rev-vdW-DF2 predicts that NbMoS<sub>2</sub>Se<sub>2</sub> [R3m, no. 160] has a volume of the unit cell (hexagonal axes, 18 atoms) of 352.0 Å³.

PBE predicts that Ga<sub>3</sub>Al<sub>2</sub>N<sub>2</sub>As<sub>3</sub> [R3m, no. 160] has a volume of the unit cell (hexagonal axes, 30 atoms) of 541.2 Å³ and a volume per atom of 18.04 Å³.

PBE predicts that HfSnO<sub>4</sub> [I4<sub>1</sub>md, no. 109] has a volume of the unit cell (24 atoms) of 305.5 Å³ and a volume per atom of 12.73 Å³.

r2SCAN+rVV10 gives Li<sub>4</sub>Sc<sub>3</sub>NpTe<sub>8</sub> [R-3m, no. 166] a volume of the unit cell (hexagonal axes, 48 atoms) of 1286 Å³.

PET-OMat-S (machine-learned potential) predicts that MnGa2SiO6 [P-6m2] has a volume of the unit cell (Z = 1) of 110.6 Å³ and a volume per atom of 11.06 Å³.

PBEsol gives Pb<sub>2</sub>SnZn<sub>2</sub>Se<sub>5</sub> [I4mm, no. 107] a volume of the unit cell of 490.0 Å³, a number of formula units Z of 2 and a volume per atom of 24.50 Å³.

r²SCAN predicts that AlInN<sub>2</sub> [P3m1, no. 156] has a volume of the unit cell of 51.74 Å³ and a number of formula units Z of 1.

HSE06 predicts that Na2BiInS4 [P2/m] has a volume of the unit cell (8 atoms) of 180.2 Å³.

r²SCAN gives TaMoCS [P3m1, no. 156] a volume of the unit cell (4 atoms) of 51.56 Å³.

HSE06 predicts that Mg<sub>2</sub>Mn<sub>3</sub>O<sub>8</sub> [P4<sub>3</sub>32, no. 212] has a volume of the unit cell (Z = 4) of 552.2 Å³ and a volume per atom of 10.62 Å³.

r2SCAN+U predicts that SrCrP<sub>2</sub>O<sub>7</sub> [P2<sub>1</sub>/c, no. 14] has a volume of the unit cell (Z = 4) of 566.3 Å³.

r²SCAN predicts that CoPd<sub>6</sub>Cu [Fm-3m, no. 225] has a volume of the unit cell of 454.4 Å³ and a number of formula units Z of 4.

r2SCAN+SOC gives W<sub>2</sub>PtAg [Amm2, no. 38] a volume of the unit cell of 252.5 Å³ and a number of formula units Z of 4.

PET-OMat-S (machine-learned potential) predicts that Pt<sub>5</sub>Ru<sub>2</sub>Al<sub>7</sub> [Cmmm, no. 65] has a volume of the unit cell (28 atoms) of 399.6 Å³.

PBE gives Nb<sub>5</sub>VSn<sub>2</sub> [P-4m2, no. 115] a volume of the unit cell (Z = 1) of 146.1 Å³.

r²SCAN predicts that SrOs2O6 [P-31m] has a volume of the unit cell (9 atoms) of 126.2 Å³.

PET-OMat-S (machine-learned potential) gives Hf3Ni4Ge2Si2 [Immm] a volume of the unit cell (22 atoms) of 318.6 Å³ and a volume per atom of 14.48 Å³.

r2SCAN+rVV10 predicts that Ba<sub>6</sub>BiSb<sub>2</sub>P [P2<sub>1</sub>/c, no. 14] has a volume of the unit cell (Z = 2) of 907.0 Å³.

PBEsol gives cubic antiperovskite Sr<sub>3</sub>SiO [Pm-3m, no. 221] a volume of the unit cell (5 atoms) of 123.9 Å³.

PET-MAD-S 1.6 (machine-learned potential) predicts that GaAl<sub>2</sub>P<sub>3</sub> [I-4m2, no. 119] has a volume of the unit cell (12 atoms) of 245.2 Å³ and a volume per atom of 20.43 Å³.

vdW-DF-C09 predicts that Tl2ClBr [R-3m] has a volume of the unit cell (hexagonal axes, 12 atoms) of 405.8 Å³ and a volume per atom of 33.82 Å³.

SG4 gives Cd3Hg2S4Se [R3m] a volume of the unit cell (hexagonal axes) of 772.4 Å³ and a number of atoms in the cell of 30.

PET-OMat-S (machine-learned potential) predicts that K<sub>4</sub>CdAs<sub>2</sub> [R-3m, no. 166] has a volume of the unit cell (hexagonal axes) of 830.9 Å³ and a number of formula units Z of 3.

WC gives BaSnSTe [Pmm2] a volume of the unit cell (Z = 2) of 265.5 Å³.